Formula & Space group & Method & Result \\
\hline
Ca$_{2}$Ni$_{15}$Cu$_{2}$ & R-3m, rhombohedral & r2SCAN+SOC & magnetic hardness parameter 2.06; upper bound on (BH)_max 36 kJ/m³; spin magnetisation 0.43 T \\
Fe2Co3 & C2/m & r2SCAN+SOC & magnetic hardness parameter 0.22; spin magnetisation 2.34 T \\
MnGa$_{2}$Al$_{6}$ & P-62m, hexagonal & r2SCAN+SOC & magnetic hardness parameter 2.26; upper bound on (BH)_max 10 kJ/m³; spin magnetisation 0.22 T \\